Calculated properties

Q: What does SevenNet-0 (machine-learned potential) give for La3ZnN (P4/mmm)?
A: The cell volume V is 126.2 Å³, the number of formula units Z is 1 and the volume per atom is 25.24 Å³.